| Compound | Space group | Functional | Remark | Result |
|---|---|---|---|---|
| Co3Al2VO8 | R-3m | PBE+U | another spin order may be lower | total magnetic moment per formula unit 10.00 μB |
| α-VSr₂O₄ | - | vdW-DF | other calculations of this phase find no net moment | magnetic moment per formula unit 0.85 μB |
| tetragonal MnPb₂O₆ | P4₂/mnm, No. 136 | r²SCAN+U | - | magnetic moment per formula unit 3.00 μB |
| cubic Be₂NbTi | Fm3̄m, No. 225 | DFT-PBE | - | net moment 0.00 μB/formula unit |
| rhombohedral Re₃S₂Br₅ | R3, No. 146 | r²SCAN+rVV10 | - | net magnetic moment 0.00 μB per formula unit |
| half-Heusler YAuSn | F-43m | DFT-r2SCAN | - | total magnetic moment 0.00 μB per formula unit |
| hexagonal FeSc₅Sb₃ | P6₃/mcm, No. 193 | DFT-PBE | doubtful | total magnetic moment per formula unit 1.20 μ_B |
| Co5ZnGa4 | P4/mmm | DFT-r2SCAN | - | total spin moment 0.00 μB per formula unit |
| orthorhombic Sb₂Se₃ | Pnma, No. 62 | rev-vdW-DF2 | - | magnetic moment 0.00 μB/formula unit |
| monoclinic Ti₃Zr₂Hg₃Br₁₀ | Cm, No. 8 | rev-vdW-DF2 | - | magnetic moment 0.00 μB per formula unit |
| monoclinic SnBiSr₂O₆ | P2₁/c, No. 14 | DFT-r2SCAN | - | net moment per formula unit 0.00 μB |
| monoclinic InFe₃Te₃ | C2/m, No. 12 | DFT-r2SCAN | - | total spin moment 0.00 μB per formula unit |
| orthorhombic Zn₂Er | Imma, No. 74 | DFT-r2SCAN | 4f moments left out | total magnetic moment per formula unit 0.00 μ_B |
| TaNi12Si3 | Im-3m | DFT-r2SCAN | - | net moment per formula unit 0.00 μB |
| tetragonal CoFe₂ | I4/mmm, No. 139 | DFT-r2SCAN | - | total spin moment per formula unit 7.4 μB |
| rhombohedral ScSbF₆ | R3̄, No. 148 | DFT-r2SCAN | - | net magnetic moment 0.00 μB per formula unit |
| triclinic AuSeO₃ | P1̄, No. 2 | DFT-HSE06 | - | total magnetic moment per formula unit 0.00 μB |
| orthorhombic AlFe | Pnma, No. 62 | AM05 | another spin order may be lower | total spin moment 1.81 μB per formula unit |
| tetragonal RhMgCaH₅ | P4₂mc, No. 105 | DFT-r2SCAN | - | total magnetic moment per formula unit 0.00 μB |
| ilmenite NbNaO₃ | - | DFT-r2SCAN | - | total magnetic moment 0.00 μB/formula unit |
| tetragonal SnGa₂MgN₄ | I4̄2m, No. 121 | DFT-HSE06 | - | magnetic moment 0.00 μB per formula unit |
| CsCl-type PdMn | - | DFT-r2SCAN | not the ground state | magnetic moment 4.57 μB/formula unit |
| rhombohedral CoMnO₃ | R3̄, No. 148 | WC | not the ground state | total spin moment 6.00 μB/formula unit |
| K3AlSe3 | P21/c | DFT-r2SCAN | - | net magnetic moment 0.00 μB/formula unit |
| tetragonal Au₃Pd | I4/mmm, No. 139 | DFT-r2SCAN | - | total magnetic moment 0.00 μB/formula unit |
| tetragonal Mn₁₂Ho | I4̄m2, No. 119 | DFT-r2SCAN | 4f moments left out; the magnetic order is undecided | magnetic moment 0.00 μB/formula unit |
| tetragonal TaHf₂N₂ | P4/nmm, No. 129 | DFT-r2SCAN | - | magnetic moment 0.00 μB/formula unit |
| Sr2MnSnO6 | P4/mmm | DFT-PBE | not the ground state | total magnetic moment 3.03 μB/formula unit |
| rhombohedral SnMn₂CuO₆ | R3, No. 146 | DFT-PBEsol | another spin order may be lower | magnetic moment per formula unit 7.0 μB |
| monoclinic RhCa₄Ba | C2/c, No. 15 | DFT-r2SCAN | - | total magnetic moment per formula unit 0.75 μB |
| Ba2Ag9Al8 | R-3m | DFT-PBEsol | - | net moment 0.00 μB/formula unit |
| hexagonal Sn₃Y₅ | P6₃/mcm, No. 193 | optB86b-vdW | - | magnetic moment 0.00 μB per formula unit |